First-principles data

Crystal, Symmetry, System, Method, Remark, Result
Ti4CoAg, P4/mmm, -, PBEsol, -, magnetic moment 0.06 μB/atom
BiY2K3S6, "C2/m, No. 12", -, r²SCAN+rVV10 shifted to the HSE06 gap, -, refractive index n for 589 nm light polarised normal to (001) 2.32; index of refraction for b-polarized light (589 nm) 2.50; real part of the refractive index for E ∥ a at 589 nm 2.50
K2CuNbS4, Fddd, -, r²SCAN+rVV10, -, Nb–S nearest-neighbor distance 2.29 Å; Cu–S nearest-neighbor distance 2.30 Å; K–S nearest-neighbor distance 3.37 Å
Re2Mo3Ba3Cs2O20, "Cc, No. 9", -, HSE06, -, theoretical band-gap energy 4.74 eV
C22H22Cl2S2, "P-1, No. 2", -, r²SCAN with spin–orbit coupling, -, valence-band spin-splitting energy 0.00 meV; VB spin-splitting coefficient α 0.00 eV Å; conduction-band spin splitting 0.00 meV; conduction-band spin-splitting coefficient α 0.00 eV Å
AcNd2Tl3Te6, "C2/m, No. 12", -, r²SCAN+rVV10 shifted to the HSE06 gap, 4f levels left out, theoretical absorption edge offset above Eg 1.11 eV; direct optical absorption onset E_onset at 10 μm⁻¹ 2.86 eV; α_dir(589 nm) 0.011 per μm; theoretical maximum power conversion efficiency of a 0.5 μm thick solar cell from direct absorption 7.2 %
IrCa3SrO6, "C2, No. 5", -, r²SCAN shifted to the HSE06 gap, -, long-wavelength refractive index 2.20; electronic dielectric constant 4.86; real part of the complex refractive index at 589 nm 1.84; zero-frequency electronic birefringence Δn(0) 0.084; birefringence (λ = 589 nm) 0.808; direct optical absorption onset E_onset at 1 μm⁻¹ 1.58 eV
La2Ni2SnSiAs2, P4mm, -, AM05, -, ΔHf -0.83 eV atom⁻¹
Ba7NbB6O18, "R-3, No. 148", -, r2SCAN, -, B NQCC (absolute value) 2.53 MHz; highest zero-field quadrupole resonance frequency of the B nuclei 1.29 MHz
K3ReO2(CN)4, P-1, -, r2SCAN, -, K 3p orbital occupancy per atom 6.0; normalized first moment of the occupied K 3p projected density of states about the VBM -12.00 eV; Re 5d orbital occupancy per atom 4.9; normalized first moment of the occupied Re 5d projected density of states about the VBM -3.55 eV; C 2p orbital occupancy per atom 2.5; normalized first moment of the occupied C 2p projected density of states about the VBM -3.45 eV
Zr2SeS3, "Pmn2_1, No. 31", hole transport, r²SCAN with spin–orbit coupling, "The undoped crystal's own electrons and holes change the coefficient by 10 μV/K or more up to 10¹⁸ per cm³ at 900 K, and the second set's often at heavier doping and lower temperature too. Those values hang on the gap, and on giving electrons and holes the same relaxation time. r2SCAN usually makes a gap too narrow. HSE06 gives these bands a gap of 1.45 eV", Seebeck coefficient α for a doping density of 1e+18/cm³ at room temperature 519 μV K⁻¹; Seebeck coefficient α for a doping density of 1e+19/cm³ at room temperature 329 μV K⁻¹; Seebeck coefficient α for a doping density of 1e+20/cm³ at room temperature 171 μV K⁻¹; Seebeck coefficient α for a doping density of 1e+21/cm³ at room temperature 49 μV K⁻¹
sodium tetrathioarsenate, "I-43m, No. 217", -, r²SCAN shifted to the HSE06 gap, -, long-wavelength refractive index 2.11; electronic dielectric constant 4.47; real part of the complex refractive index at 589 nm 2.20; direct optical absorption onset E_onset at 1 μm⁻¹ 3.63 eV; theoretical absorption edge offset above Eg 0.94 eV; direct optical absorption onset E_onset at 10 μm⁻¹ 4.10 eV
Nb2PS10, P21212, -, r²SCAN+rVV10 and r²SCAN, signs depend on the cell's orientation, piezoelectric constant e14 -0.03 C/m²; piezoelectric constant e25 -0.01 C/m²; piezoelectric constant e36 -0.01 C/m²
TiLiRbF6, "P312, No. 149", -, r2SCAN, -, ΔHf -3.51 eV atom⁻¹
C13H15CuN3O5, "Pc, No. 7", -, r²SCAN+rVV10, -, N 2p orbital occupancy per atom 3.4; normalized first moment of the occupied N 2p projected density of states about the VBM -4.98 eV; H 1s orbital occupancy per atom 0.6; normalized first moment of the occupied H 1s projected density of states about the VBM -6.05 eV; Cu 3d orbital occupancy per atom 9.3; normalized first moment of the occupied Cu 3d projected density of states about the VBM -2.08 eV
Y3Ga0.5Al0.5C, "Pm-3m, No. 221", random solid solution, r2SCAN, -, ΔHf -0.57 eV atom⁻¹
Rh4Y3B4C3, "I4/mmm, No. 139", -, r2SCAN, -, K0 192 GPa
"Fm-3m CaS(100)/P31c Ge3N4(10-10) heterojunction, lattice match 2", -, -, r²SCAN+rVV10 with HSE06 band edges, -, VBM of CaS relative to Ge3N4 0.284 eV; CBM of CaS relative to Ge3N4 -0.143 eV
Sr3HfV2O9, C2, -, r²SCAN+U, -, d ln μ/d ln V of the magnetic moment μ 0.68; inverse volume compressibility 167 GPa
CuIr4Y2Si3, "P-4m2, No. 115", -, r2SCAN, -, width of the hyperbolic frequency range 0.00 eV; average interband contribution to Im(ε) in the 800–2500 nm range 32
Ag(001) on ZrO2(101) (tetragonal zirconia structure), -, -, r²SCAN+rVV10 with HSE06 band edges, -, n-type barrier height 1.32 eV
WSrON2, "P1, No. 1", "Vac_W, site 1a at 0.64 0.62 0.11", r²SCAN with HSE06 band edges, further charges may be stable, "E_ZPL (hole capture, initial charge -2) 1.08 eV; E_rel (h⁺ capture at q = -2) 0.29 eV; mean energy of the phonons coupled to hole capture by a centre of charge -2 58 meV; free-to-bound emission peak (radiative hole capture, initial q = -2) 0.79 eV"
RhScBi2O6, "P2_1/c, No. 14", -, r2SCAN, -, stiffness matrix element C46 0.3 GPa
Ag2CdSiS4, Pc, carriers: electrons, "HSE06 with spin-orbit coupling where it matters, over all directions", -, electron effective mass 0.23 m₀